| Compound | Space group | Method | Result |
|---|---|---|---|
| O4 U1 Y1 | R-3m, No. 166 | PBE | cell volume V (hexagonal axes) 232.0 Å³; number of formula units Z 3; volume per atom 12.89 Å³ |
| HfZrW2Nb2 | Imm2 | PBEsol | cell volume V 223.8 Å³; number of formula units Z 2 |
| Ti3Pt3Al2 | R-3m | r2SCAN | cell volume V (hexagonal axes, Z = 3) 374.9 Å³; volume per atom 15.62 Å³ |
| Pd3 S5 Se1 | R3, No. 146 | HSE06+D3(BJ) | cell volume V (hexagonal axes, Z = 3) 446.2 Å³ |
| Bi2 Se5 Tl3 | C2/m, No. 12 | r2SCAN+rVV10 | cell volume V (20 atoms) 574.8 Å³ |
| In1 Ta3 | Pm-3n, No. 223 | PET-OMat-S (machine-learned potential) | cell volume V (8 atoms) 150.6 Å³ |
| D022-MgAl3 | I4/mmm | r2SCAN | cell volume V 138.6 Å³; number of atoms in the cell 8 |
| half-Heusler HfPdSn | - | rVV10 | cell volume V (12 atoms) 262.9 Å³ |
| B1 C1 Hf2 | R-3m, No. 166 | PBE | cell volume V (hexagonal axes, 12 atoms) 159.4 Å³ |
| Fe8 O16 Si3 | Pm, No. 6 | r2SCAN+U | cell volume V 278.4 Å³; number of formula units Z 1; volume per atom 10.31 Å³ |
| Cd1 Hg4 Te5 | I-4m2, No. 119 | PET-OMat-S (machine-learned potential) | cell volume V 738.6 Å³; number of formula units Z 2 |
| BiBr | C2/m | r2SCAN+D4 | cell volume V 565.3 Å³; number of formula units Z 8 |